Simulation summary

## tetragonal Pt2Si, [100], [001] shear strain component = +3.38%
DFT (r2SCAN) results
remark: without LO-TO splitting
highest zone-center phonon frequency: 351 cm-1

## PbHgO2 in R-3m, in the BaHgO2 lattice
SevenNet-l3i5 (machine-learned potential) results
remark: without LO-TO splitting
highest zone-center phonon frequency: 577 cm-1

## L10 AuCu, +1.5% equibiaxial strain in (001), other strain components zero
DFT-PBEsol results
remark: without LO-TO splitting
highest zone-center phonon frequency: 189 cm-1

## YCd in Pm-3m
PET-OMAD-S (machine-learned potential) results
remark: without LO-TO splitting
highest zone-center phonon frequency: 127 cm-1